Task: estimate the LDA result for AgInSn in Ima2.
Answer: conventional cell volume 262.3 Å³ and number of formula units Z 4

Q: What does r²SCAN give for Ag in Fm-3m?
A: The conventional cell volume (4 atoms) is 69.21 Å³.